First-principles data

ErAgS2 (I41md), holes by HSE06 → maximum power factor per unit relaxation time (PF/τ) at 300 K 18 ×10¹⁰ W/(m K² s), maximum power factor per unit relaxation time (PF/τ) at 600 K 39 ×10¹⁰ W/(m K² s), maximum power factor per unit relaxation time (PF/τ) at 900 K 58 ×10¹⁰ W/(m K² s)
monoclinic AgC5O3NH4S (C2), holes by r2SCAN + SOC (remark: The holes are so heavy that they may hop rather than move in bands, which the calculation assumes) → maximum power factor per unit relaxation time (PF/τ) at 300 K 6.7 ×10¹⁰ W/(m K² s), maximum power factor per unit relaxation time (PF/τ) at 600 K 7.1 ×10¹⁰ W/(m K² s), maximum power factor per unit relaxation time (PF/τ) at 900 K 6.4 ×10¹⁰ W/(m K² s)
PdBr2 (C2/c), electrons by HSE06 + SOC → maximum power factor per unit relaxation time (PF/τ) at 300 K 10 ×10¹⁰ W/(m K² s), maximum power factor per unit relaxation time (PF/τ) at 600 K 34 ×10¹⁰ W/(m K² s), maximum power factor per unit relaxation time (PF/τ) at 900 K 55 ×10¹⁰ W/(m K² s)
orthorhombic tungsten trioxide (Pbcm), n-type carriers by r2SCAN + SOC → maximum power factor per unit relaxation time (PF/τ) at 300 K 11 ×10¹⁰ W/(m K² s), maximum power factor per unit relaxation time (PF/τ) at 600 K 28 ×10¹⁰ W/(m K² s), maximum power factor per unit relaxation time (PF/τ) at 900 K 50 ×10¹⁰ W/(m K² s)
tetragonal Ca2Mg2As2O (I4/mmm), n-type carriers by r2SCAN + SOC → maximum power factor per unit relaxation time (PF/τ) at 300 K 3.4 ×10¹⁰ W/(m K² s), maximum power factor per unit relaxation time (PF/τ) at 600 K 9.5 ×10¹⁰ W/(m K² s), maximum power factor per unit relaxation time (PF/τ) at 900 K 17 ×10¹⁰ W/(m K² s)
tetragonal HfZrGe2O8 (I-4m2), n-type carriers by r2SCAN + SOC → maximum power factor per unit relaxation time (PF/τ) at 300 K 5.1 ×10¹⁰ W/(m K² s), maximum power factor per unit relaxation time (PF/τ) at 600 K 14 ×10¹⁰ W/(m K² s), maximum power factor per unit relaxation time (PF/τ) at 900 K 24 ×10¹⁰ W/(m K² s)
Ge8Te7Se (R3m), electrons by HSE06 + SOC → max. power factor/τ (Seebeck magnitude ≥ 100 μV/K, T = 300 K) 2.6 ×10¹⁰ W/(m K² s)
Sn2Nb2O7 (C2/m), holes by HSE06 + SOC → maximum power factor per unit relaxation time (PF/τ) at 300 K 6.3 ×10¹⁰ W/(m K² s), maximum power factor per unit relaxation time (PF/τ) at 600 K 17 ×10¹⁰ W/(m K² s), maximum power factor per unit relaxation time (PF/τ) at 900 K 29 ×10¹⁰ W/(m K² s)
antiperovskite Ca3BiN (Pm-3m), holes by HSE06 + SOC → maximum power factor per unit relaxation time (PF/τ) at 300 K 3.0 ×10¹⁰ W/(m K² s), maximum power factor per unit relaxation time (PF/τ) at 600 K 8.1 ×10¹⁰ W/(m K² s), maximum power factor per unit relaxation time (PF/τ) at 900 K 14 ×10¹⁰ W/(m K² s)
tetragonal AgCuHgSnTe4 (I-4), n-type carriers by HSE06 + SOC → max. power factor/τ (Seebeck magnitude ≥ 100 μV/K, T = 300 K) 3.4 ×10¹⁰ W/(m K² s)
cubic ScPtBi (F-43m), holes by HSE06 + SOC → max. power factor/τ (Seebeck magnitude ≥ 100 μV/K, T = 900 K) 19 ×10¹⁰ W/(m K² s)
rhombohedral cobalt oxyhydroxide (R-3m), holes by HSE06 + SOC → maximum power factor per unit relaxation time (PF/τ) at 300 K 26 ×10¹⁰ W/(m K² s), maximum power factor per unit relaxation time (PF/τ) at 600 K 48 ×10¹⁰ W/(m K² s), maximum power factor per unit relaxation time (PF/τ) at 900 K 67 ×10¹⁰ W/(m K² s)
BiIn3S6 (P21/m), holes by r2SCAN + SOC → maximum power factor per unit relaxation time (PF/τ) at 300 K 5.6 ×10¹⁰ W/(m K² s)
3R-Ta2CS2 (R-3m), electrons by r2SCAN + SOC (remark: The undoped crystal's own electrons and holes change the coefficient by 10 μV/K or more up to 10²¹ per cm³ at 300 K, up to 10²¹ at 600 K and up to 10²¹ at 900 K, and the second set's often at heavier doping and lower temperature too. Those values hang on the overlap, and on giving electrons and holes the same relaxation time. r2SCAN can close a real gap) → maximum power factor per unit relaxation time (PF/τ) at 300 K 4.5 ×10¹⁰ W/(m K² s), maximum power factor per unit relaxation time (PF/τ) at 600 K 12 ×10¹⁰ W/(m K² s), maximum power factor per unit relaxation time (PF/τ) at 900 K 17 ×10¹⁰ W/(m K² s)
WSiO5 (C2/c), electrons by r2SCAN + SOC → maximum power factor per unit relaxation time (PF/τ) at 300 K 16 ×10¹⁰ W/(m K² s), maximum power factor per unit relaxation time (PF/τ) at 600 K 35 ×10¹⁰ W/(m K² s), maximum power factor per unit relaxation time (PF/τ) at 900 K 52 ×10¹⁰ W/(m K² s)
Sr2ZnP2 (Cmc21), holes by HSE06 + SOC → maximum power factor per unit relaxation time (PF/τ) at 300 K 5.8 ×10¹⁰ W/(m K² s), maximum power factor per unit relaxation time (PF/τ) at 600 K 19 ×10¹⁰ W/(m K² s), maximum power factor per unit relaxation time (PF/τ) at 900 K 32 ×10¹⁰ W/(m K² s)